Simulation summary

Q: What does r²SCAN give for orthorhombic Ba₂Zn₃Ge₅ in Ibam?
A: The unit cell volume is 886.4 Å³ and the number of atoms in the cell is 40.

Q: What does HSE give for orthorhombic Pb₂ZrO₆ in Pbcn?
A: The unit cell volume (Z = 4) is 473.0 Å³.

Q: What does LDA give for orthorhombic SrCaY₄O₈ in Amm2?
A: The unit cell volume (28 atoms) is 387.6 Å³.

Task: estimate the r²SCAN result for KB2H7 in Pnn2.
Answer: unit cell volume 220.2 Å³ and number of formula units Z 2